Calculated properties

Q: What does DFT-r2SCAN give for Sc2Ir3Al (space group P63/mmc)?
A: The electronic DOS at the Fermi energy is 0.39 per eV per atom.

Q: What does DFT-r2SCAN give for monoclinic Sr2Zn2Al (space group #12)?
A: The electronic DOS at the Fermi energy is 0.56 per eV per atom.

Task: estimate the DFT-r2SCAN result for BaPd2Au3 (space group P6/mmm).
Answer: electronic DOS at the Fermi energy 0.26 per eV per atom

Q: What does DFT-r2SCAN give for Ca2Cu2Si3 (space group Cmcm)?
A: The electronic DOS at the Fermi energy is 0.28 per eV per atom.

Q: What does DFT-r2SCAN give for tetragonal Ti2CoRh (space group #123)?
A: The electronic DOS at the Fermi energy is 0.64 per eV per atom.

Q: What does DFT-r2SCAN give for orthorhombic PtAu2Zn6 (space group #69)?
A: The electronic DOS at the Fermi energy is 0.24 per eV per atom.

Q: What does DFT-r2SCAN give for trigonal Zr2Rh12Si7 (space group #147)?
A: The electronic DOS at the Fermi energy is 0.19 per eV per atom.

Task: estimate the DFT-r2SCAN result for Sc4SiTe3 (space group I4/mmm).
Answer: electronic DOS at the Fermi energy 0.47 per eV per atom

Task: estimate the DFT-r2SCAN result for rhombohedral Sr4Ag2Ga (space group #166).
Answer: electronic DOS at the Fermi energy 0.62 per eV per atom

Q: What does DFT-r2SCAN give for monoclinic La2Ir3Al9 (space group #15)?
A: The electronic DOS at the Fermi energy is 0.35 per eV per atom.

Q: What does DFT-r2SCAN give for ZrPt6Cu5 (space group Cmmm)?
A: The electronic DOS at the Fermi energy is 0.36 per eV per atom.

Q: What does DFT-r2SCAN give for tetragonal Ba2Cr2OSe2F2 (space group #139)?
A: The electronic DOS at the Fermi energy is 0.081 per eV per atom.